DFT results

When NaScO2 (Fd-3m, #227) is calculated with r²SCAN, the hole self-trapping energy is 0.55 eV and the hole polaron level depth (ε_pol − E_VBM) is 1.71 eV. When parascandolaite (KMgF3) is calculated with r²SCAN, the hole self-trapping energy is 1.34 eV and the hole polaron level depth (ε_pol − E_VBM) is 4.11 eV.